Calculated properties

Task: estimate the vdW-DF2 result for LaAuZn3 (I4mm).
Answer: unit-cell volume (10 atoms) 228.3 Å³

Q: What does PBE+U give for InMnNb₂O₈ (C2/c, #15)?
A: The unit-cell volume (48 atoms) is 577.9 Å³.

Task: estimate the DFT (r2SCAN) result for Nb₄Ag (Fmmm, #69).
Answer: unit-cell volume (20 atoms) 355.6 Å³

Task: estimate the r2SCAN+rVV10 result for Bi₃GaO₆ (Cmc2₁, #36).
Answer: unit-cell volume (Z = 4) 599.2 Å³

Task: estimate the r2SCAN+rVV10 result for C₁₄H₁₃N₃O₃ (Cc, #9).
Answer: unit-cell volume 1191 Å³ and number of formula units Z 4

Task: estimate the DFT (r2SCAN) result for Sc₃NiIr₂Al₃ (P-62m, #189).
Answer: unit-cell volume 148.4 Å³ and number of formula units Z 1

Q: What does DFT (r2SCAN) give for Zn₂GaAl₂ (C2/m, #12)?
A: The unit-cell volume is 163.3 Å³, the number of formula units Z is 2 and the volume per atom is 16.33 Å³.

Q: What does DFT (r2SCAN) give for NbVGeC (P-3m1, #164)?
A: The unit-cell volume (8 atoms) is 104.7 Å³ and the volume per atom is 13.09 Å³.